DFT results

Crystal  Symmetry  Functional  Remark  Result
VS2  Pa-3  DFT (LDA)  doubtful  unit-cell volume (12 atoms) 185.5 Å³; volume per atom 15.45 Å³
MgAu5P  P4/mmm  PET-OMat-S (machine-learned potential)  -  unit-cell volume 127.5 Å³; number of formula units Z 1
Zn2SeTe  R3m, no. 160  Stillinger-Weber (force field)  -  unit-cell volume (hexagonal axes) 307.7 Å³; number of formula units Z 3
Mg16Co15SnGe16  I-42m, no. 121  DFT-PBEsol  -  unit-cell volume 1480 Å³; number of atoms in the cell 96
YNi2Ga  P63/mmc, no. 194  DFT-PBEsol  -  unit-cell volume 127.1 Å³; number of atoms in the cell 8
LiScSeTe  P3m1  DFT (r2SCAN)  -  unit-cell volume (4 atoms) 102.5 Å³; volume per atom 25.63 Å³
Li2RhGa  F-43m, no. 216  LAK  -  unit-cell volume (Z = 4) 219.2 Å³; volume per atom 13.70 Å³
Fe9Al8In4  P1, no. 1  DFT (r2SCAN)  -  unit-cell volume 311.1 Å³; number of formula units Z 1
NbTiMo2  Cmmm, no. 65  DFT (r2SCAN)  -  unit-cell volume (8 atoms) 129.9 Å³; volume per atom 16.24 Å³
ordered SnS1.5Se0.5  Cm, no. 8  r²SCAN+D3(BJ)-ATM  -  unit-cell volume 289.4 Å³; number of atoms in the cell 12
CsAcHgTe3  Cmcm, no. 63  DFT (r2SCAN)  -  unit-cell volume (24 atoms) 1020 Å³
VHfSi2  Pmmm, no. 47  SCAN  -  unit-cell volume (Z = 1) 60.01 Å³
Fe5Zn  Cmmm, no. 65  hybrid DFT (HSE06)  doubtful  unit-cell volume 152.5 Å³; number of atoms in the cell 12
Ru2TaSb  I4/mmm, no. 139  DFT (r2SCAN)  -  unit-cell volume 127.8 Å³; number of atoms in the cell 8
H2AlI5  P1, no. 1  HSE06+D3  -  unit-cell volume 311.8 Å³; number of formula units Z 1
ordered LiTa0.5Nb0.5O3  R3, no. 146  DFT-PBEsol  -  unit-cell volume (hexagonal axes, 30 atoms) 332.3 Å³; volume per atom 11.08 Å³
CdSnAs2  P-4m2, no. 115  mBEEF  -  unit-cell volume (4 atoms) 114.3 Å³
PbFCl-type SrFBr  -  PET-OMAD-S (machine-learned potential)  -  unit-cell volume 127.4 Å³; number of atoms in the cell 6
Cu2ZnHfO4  P-3m1, no. 164  MACE-MPA-0 (machine-learned potential)  -  unit-cell volume (8 atoms) 104.9 Å³; volume per atom 13.12 Å³
MgZrTiO5  C2/m, no. 12  DFT (r2SCAN)  -  unit-cell volume 397.3 Å³; number of formula units Z 4
Cr4N  Cmmm, no. 65  DFT (r2SCAN)  -  unit-cell volume (Z = 2) 103.1 Å³
Ba2PdO4  Cmmm, no. 65  SevenNet-l3i5 (machine-learned potential)  -  unit-cell volume (Z = 2) 283.5 Å³; volume per atom 20.25 Å³
K2N2F  C2/m, no. 12  PET-MAD-S 1.6 (machine-learned potential)  -  unit-cell volume 182.5 Å³; number of atoms in the cell 10
LaIrGe3  I4mm, no. 107  DFT (r2SCAN)  -  unit-cell volume 200.0 Å³; number of atoms in the cell 10
ordered Li3Sb0.25As0.75  Pm-3m, no. 221  hybrid DFT (HSE06)  -  unit-cell volume 238.7 Å³; number of atoms in the cell 16
PtCoNi2Al4  Amm2, no. 38  MACE-MPA-0 (machine-learned potential)  -  unit-cell volume (Z = 2) 201.3 Å³; volume per atom 12.58 Å³
Zr2Ag  I4/mmm, no. 139  DFT-PBEsol  -  unit-cell volume 123.0 Å³; number of formula units Z 2
TiTaNiCu2  P4/nmm, no. 129  DFT (r2SCAN)  -  unit-cell volume (Z = 2) 136.0 Å³; volume per atom 13.60 Å³
Ca3CdO4  I4/mmm, no. 139  DFT (r2SCAN)  -  unit-cell volume 216.8 Å³; number of atoms in the cell 16
LiMnFeO4  Imma  DFT (r2SCAN)  -  unit-cell volume (Z = 4) 280.3 Å³
ordered Cd0.5Hg0.5BeS2  P3m1, no. 156  DFT (r2SCAN)  -  unit-cell volume (8 atoms) 157.4 Å³
Ti6N  P-31m, no. 162  DFT (r2SCAN)  -  unit-cell volume 108.0 Å³; number of formula units Z 1; volume per atom 15.43 Å³